bixbyite scandium sesquioxide, Fe interstitial defect by r2SCAN with HSE06 band edges (remark: further charges may be stable) → (3+/4+) thermodynamic transition level below the conduction band edge 5.08 eV, (2+/3+) thermodynamic transition level above the valence band edge 1.83 eV, (2+/3+) thermodynamic transition level below the conduction band edge 3.87 eV, (+/2+) thermodynamic transition level above the valence band edge 2.75 eV, (+/2+) thermodynamic transition level below the conduction band edge 2.95 eV
trihafnium tetranitride (Hf<sub>3</sub>N<sub>4</sub>) (C2/m), O dopant on a N site, 4i Wyckoff site with reduced coordinates (0.15, 0, 0.34) by r2SCAN with HSE06 band edges (remark: further charges may be stable) → (0/+) thermodynamic transition level below the conduction band edge 0.00 eV
WO3 (P-421m), Cl on O's site, site 4e at 0.24 0.74 0.51 by r2SCAN with HSE06 band edges (remark: further charges may be stable; The perfect crystal gains by a distortion that a defect or a carrier set off in another calculation, so it is probably unstable at 0 K, and these numbers are for the undistorted form) → (0/+) thermodynamic transition level below the conduction band edge 0.01 eV
Mg<sub>3</sub>HgO<sub>4</sub> (Cmmm), Cl dopant on an O site, 4i Wyckoff site with reduced coordinates (0, 0.24, 0) by r2SCAN with HSE06 band edges → (0/+) thermodynamic transition level below the conduction band edge 0.01 eV
amorphous Al<sub>40</sub>O<sub>60</sub>, Bi dopant on an Al site, averaged over sites by HSE06 hybrid DFT (remark: this method failed its lab check; a learned potential made the glass) → (0/2+) thermodynamic transition level below the conduction band edge 4.66 eV
K<sub>6</sub>Si<sub>2</sub>O<sub>7</sub> (P2<sub>1</sub>/c), C dopant on an O site, site at 0 0 0, multiplicity 2, Wyckoff letter a by r2SCAN with HSE06 band edges → (+/2+) thermodynamic transition level below the conduction band edge 4.67 eV, (0/+) thermodynamic transition level above the valence band edge 1.61 eV, (0/+) thermodynamic transition level below the conduction band edge 3.65 eV, (−/0) thermodynamic transition level above the valence band edge 3.63 eV, (−/0) thermodynamic transition level below the conduction band edge 1.62 eV
tetragonal strontium magnesium molybdenum oxide, Mg-on-Sr antisite defect by r2SCAN with HSE06 band edges → (0/2+) thermodynamic transition level below the conduction band edge 2.49 eV